Crystal; Space group; Method; Result
YIrCuGe2; I-4m2; r²SCAN; "imaginary part of the interband dielectric function at 3 eV 10; imaginary part of the interband dielectric function at 5 eV 8.3"
MgAu2Al; P4/mmm; r²SCAN; "imaginary part of the interband dielectric function at 0.5 eV 38; imaginary part of the interband dielectric function at 0.75 eV 21; imaginary part of the interband dielectric function at 1 eV 39; imaginary part of the interband dielectric function at 1.25 eV 48; imaginary part of the interband dielectric function at 1.5 eV 43; imaginary part of the interband dielectric function at 2 eV 19"
Sc2RhPt3Si4; P-4m2; r²SCAN; "imaginary part of the interband dielectric function at 3 eV 15; imaginary part of the interband dielectric function at 5 eV 7.8"
Ta2Ni3Rh3; Pmmm; r²SCAN; "imaginary part of the interband dielectric function at 0.5 eV 26; imaginary part of the interband dielectric function at 0.75 eV 24; imaginary part of the interband dielectric function at 1 eV 33; imaginary part of the interband dielectric function at 1.25 eV 40; imaginary part of the interband dielectric function at 1.5 eV 33; imaginary part of the interband dielectric function at 2 eV 40"
Y2MgSn; P4/mmm; r²SCAN; "imaginary part of the interband dielectric function at 3 eV 14; imaginary part of the interband dielectric function at 5 eV 7.6"
Ca2GaAl3; R-3m; r²SCAN; "imaginary part of the interband dielectric function at 3 eV 12; imaginary part of the interband dielectric function at 5 eV 6.3"
TaCuAu; P-6m2; r²SCAN; "imaginary part of the interband dielectric function at 3 eV 15; imaginary part of the interband dielectric function at 5 eV 8.5"
Sc2Mg2PdPt2Zn; P-4m2; r²SCAN; "imaginary part of the interband dielectric function at 0.5 eV 109; imaginary part of the interband dielectric function at 0.75 eV 51; imaginary part of the interband dielectric function at 1 eV 28; imaginary part of the interband dielectric function at 1.25 eV 16; imaginary part of the interband dielectric function at 1.5 eV 11; imaginary part of the interband dielectric function at 2 eV 6.2"
Sr2AgZn4Al3; P-4m2; r²SCAN; "imaginary part of the interband dielectric function at 3 eV 9.5; imaginary part of the interband dielectric function at 5 eV 4.3"
Mg3PtN; Pm-3m; r²SCAN; "imaginary part of the interband dielectric function at 3 eV 9.6; imaginary part of the interband dielectric function at 5 eV 4.8"
Ca2Ag2Si; C2/c; r²SCAN; "imaginary part of the interband dielectric function at 3 eV 7.2; imaginary part of the interband dielectric function at 5 eV 4.6"
Mg6AuGa2; P-62m; r²SCAN; "imaginary part of the interband dielectric function at 0.5 eV 114; imaginary part of the interband dielectric function at 0.75 eV 67; imaginary part of the interband dielectric function at 1 eV 44; imaginary part of the interband dielectric function at 1.25 eV 39; imaginary part of the interband dielectric function at 1.5 eV 45; imaginary part of the interband dielectric function at 2 eV 25"
Cu3Si2; R-3m; r²SCAN; "imaginary part of the interband dielectric function at 3 eV 14; imaginary part of the interband dielectric function at 5 eV 9.7"
Hf4NiCuP2; Pm; r²SCAN; "imaginary part of the interband dielectric function at 0.5 eV 48; imaginary part of the interband dielectric function at 0.75 eV 39; imaginary part of the interband dielectric function at 1 eV 28; imaginary part of the interband dielectric function at 1.25 eV 20; imaginary part of the interband dielectric function at 1.5 eV 16; imaginary part of the interband dielectric function at 2 eV 13"
LaInBi2; P4/mmm; r2SCAN+rVV10; "imaginary part of the interband dielectric function at 0.5 eV 99; imaginary part of the interband dielectric function at 0.75 eV 60; imaginary part of the interband dielectric function at 1 eV 38; imaginary part of the interband dielectric function at 1.25 eV 20; imaginary part of the interband dielectric function at 1.5 eV 13; imaginary part of the interband dielectric function at 2 eV 14"
Ta4W3Mn; P4/mmm; r²SCAN; "imaginary part of the interband dielectric function at 3 eV 18; imaginary part of the interband dielectric function at 5 eV 21"
ScPdZn2; Cmcm; r²SCAN; "imaginary part of the interband dielectric function at 3 eV 8.5; imaginary part of the interband dielectric function at 5 eV 7.3"
TiRhPdGa; I-4m2; r²SCAN; "imaginary part of the interband dielectric function at 0.5 eV 56; imaginary part of the interband dielectric function at 0.75 eV 35; imaginary part of the interband dielectric function at 1 eV 28; imaginary part of the interband dielectric function at 1.25 eV 25; imaginary part of the interband dielectric function at 1.5 eV 24; imaginary part of the interband dielectric function at 2 eV 24"
Au7Zn2Ga2; C2/m; r²SCAN; "imaginary part of the interband dielectric function at 3 eV 8.9; imaginary part of the interband dielectric function at 5 eV 5.2"
LaRhAsN; P4/nmm; r²SCAN; "imaginary part of the interband dielectric function at 3 eV 11; imaginary part of the interband dielectric function at 5 eV 7.9"
CaNi4As3; P4/mmm; r²SCAN; "imaginary part of the interband dielectric function at 0.5 eV 43; imaginary part of the interband dielectric function at 0.75 eV 32; imaginary part of the interband dielectric function at 1 eV 24; imaginary part of the interband dielectric function at 1.25 eV 18; imaginary part of the interband dielectric function at 1.5 eV 19; imaginary part of the interband dielectric function at 2 eV 12"
LaNi2ZnAl4; Immm; r²SCAN; "imaginary part of the interband dielectric function at 0.5 eV 48; imaginary part of the interband dielectric function at 0.75 eV 45; imaginary part of the interband dielectric function at 1 eV 33; imaginary part of the interband dielectric function at 1.25 eV 23; imaginary part of the interband dielectric function at 1.5 eV 19; imaginary part of the interband dielectric function at 2 eV 16"
LiYbPd2Sn4; Amm2; r²SCAN; "imaginary part of the interband dielectric function at 3 eV 13; imaginary part of the interband dielectric function at 5 eV 7.2"
YAu2Zn; Fm-3m; r²SCAN; "imaginary part of the interband dielectric function at 3 eV 4.9; imaginary part of the interband dielectric function at 5 eV 7.6"
ScZrFeCu; F-43m; r²SCAN; "imaginary part of the interband dielectric function at 3 eV 13; imaginary part of the interband dielectric function at 5 eV 6.8"
Ca3Ir4Ga7; C2/m; r²SCAN; "imaginary part of the interband dielectric function at 3 eV 11; imaginary part of the interband dielectric function at 5 eV 6.4"
CoPt; P4/nmm; r²SCAN; "imaginary part of the interband dielectric function at 3 eV 13; imaginary part of the interband dielectric function at 5 eV 5.6"
La8CuSi2; C2/m; r²SCAN; "imaginary part of the interband dielectric function at 0.5 eV 89; imaginary part of the interband dielectric function at 0.75 eV 65; imaginary part of the interband dielectric function at 1 eV 46; imaginary part of the interband dielectric function at 1.25 eV 36; imaginary part of the interband dielectric function at 1.5 eV 29; imaginary part of the interband dielectric function at 2 eV 20"
Y2HfRh5Ga2; P4/mbm; r²SCAN; "imaginary part of the interband dielectric function at 0.5 eV 77; imaginary part of the interband dielectric function at 0.75 eV 47; imaginary part of the interband dielectric function at 1 eV 30; imaginary part of the interband dielectric function at 1.25 eV 22; imaginary part of the interband dielectric function at 1.5 eV 18; imaginary part of the interband dielectric function at 2 eV 15"
La2Ir4AlGe3; P-4m2; r²SCAN; "imaginary part of the interband dielectric function at 3 eV 15; imaginary part of the interband dielectric function at 5 eV 9.3"
MnAuZn; P-62m; r²SCAN; "imaginary part of the interband dielectric function at 0.5 eV 81; imaginary part of the interband dielectric function at 0.75 eV 48; imaginary part of the interband dielectric function at 1 eV 37; imaginary part of the interband dielectric function at 1.25 eV 35; imaginary part of the interband dielectric function at 1.5 eV 24; imaginary part of the interband dielectric function at 2 eV 17"
La2PdGa4Al3; P-4m2; r²SCAN; "imaginary part of the interband dielectric function at 0.5 eV 82; imaginary part of the interband dielectric function at 0.75 eV 55; imaginary part of the interband dielectric function at 1 eV 40; imaginary part of the interband dielectric function at 1.25 eV 36; imaginary part of the interband dielectric function at 1.5 eV 34; imaginary part of the interband dielectric function at 2 eV 29"